Computed values

r2SCAN meta-GGA run on Gd3GaO [Pm-3m] finished: volume of the conventional unit cell (Z = 1) = 108.1 Å³, volume per atom = 21.62 Å³
PET-OMAD-S (machine-learned potential) run on TiRhCu4 [F-43m] finished: volume of the conventional unit cell (Z = 4) = 295.4 Å³, volume per atom = 12.31 Å³
PET-OMat-S (machine-learned potential) run on La2Pb [P63/mmc] finished: cell volume V = 199.2 Å³, number of formula units Z = 2
r2SCAN+rVV10 run on BaPbCl2F2 [P4mm] finished: volume of the unit cell (6 atoms) = 128.6 Å³
r2SCAN meta-GGA run on LiLaO2 [P21/c] finished: volume of the unit cell = 209.4 Å³, number of atoms in the cell = 16
SevenNet-0 (machine-learned potential) run on Y2Al5BN8 [P3m1] finished: unit-cell volume = 190.6 Å³, number of formula units Z = 1
GGA-PBEsol run on cobalt(II) selenide [P63/mmc] finished: cell volume V = 55.73 Å³, number of atoms in the cell = 4
PET-OMat-S (machine-learned potential) run on Cs2MoF5 [P4/mmm] (remark: not the ground state) finished: unit-cell volume (Z = 1) = 197.1 Å³
r2SCAN+D3(BJ) run on TlGaSSe [P63mc] finished: unit cell volume (8 atoms) = 205.8 Å³
r2SCAN meta-GGA run on CsRb2Au7 [Amm2] finished: unit cell volume (Z = 2) = 559.2 Å³
PBE+U run on LiCr3Zn2O8 [R-3m] finished: cell volume V (hexagonal axes) = 441.0 Å³, number of formula units Z = 3
GGA-PBEsol run on BaMgLa2O5 [Immm] finished: unit cell volume = 273.8 Å³, number of formula units Z = 2
HSE06 hybrid DFT run on Cs4RbAuO2Te [P4/mmm] finished: conventional cell volume (Z = 1) = 346.1 Å³
r2SCAN meta-GGA run on Li2HgO2 [I4/mmm] finished: unit-cell volume = 115.5 Å³, number of formula units Z = 2, volume per atom = 11.55 Å³
GGA-PBEsol run on YTiPd6 [Pmm2] finished: unit cell volume (Z = 1) = 125.9 Å³
EAM (force field) run on FeCoPdNi [P2/m] finished: volume of the conventional unit cell (4 atoms) = 48.99 Å³, volume per atom = 12.25 Å³
LAK run on SnHfO4 [P-421m] finished: unit cell volume = 149.5 Å³, number of atoms in the cell = 12
r2SCAN+D4 run on Rb4OSe [P4/mmm] finished: unit cell volume (Z = 1) = 202.0 Å³
r2SCAN meta-GGA run on La3Hg2Sn4 [C2/m] finished: volume of the unit cell (18 atoms) = 533.3 Å³, volume per atom = 29.63 Å³
GGA-PBEsol run on hcp rhenium [P63/mmc] finished: unit cell volume (2 atoms) = 29.12 Å³
SCAN run on Au2HfAl [Fm-3m] finished: cell volume V (16 atoms) = 275.7 Å³, volume per atom = 17.23 Å³
GGA-PBEsol run on ordered IrAl0.5Ga0.5 [Fm-3m] finished: unit cell volume (16 atoms) = 216.9 Å³, volume per atom = 13.55 Å³
EAM (force field) run on Cu6Al [R-3m] finished: unit cell volume (hexagonal axes, 21 atoms) = 256.9 Å³
GGA-PBEsol run on CaCd2As2 [P-3m1] finished: unit cell volume (5 atoms) = 117.8 Å³
GGA-PBEsol run on WMoO4 [P21/c] finished: cell volume = 130.6 Å³, number of formula units Z = 2
r2SCAN meta-GGA run on TiFeRuGe [F-43m] finished: unit-cell volume (16 atoms) = 206.1 Å³
PBE+D3 run on zinc-blende ZnS [F-43m] finished: unit-cell volume = 159.0 Å³, number of atoms in the cell = 8
HSE06 hybrid DFT run on BaSrMgP2 [Cmc21] finished: unit cell volume = 569.7 Å³, number of atoms in the cell = 20
rVV10 run on WPt7 [Fm-3m] finished: unit cell volume (32 atoms) = 515.3 Å³
PET-OMat-S (machine-learned potential) run on VAlO3 [P21/m] (remark: not the ground state) finished: unit-cell volume = 113.0 Å³, number of atoms in the cell = 10
GGA-PBEsol run on SrLaPt2As2 [P-3m1] finished: unit-cell volume = 134.9 Å³, number of formula units Z = 1
r2SCAN meta-GGA run on LiNiH2 [R-3m] finished: cell volume (hexagonal axes, 12 atoms) = 89.16 Å³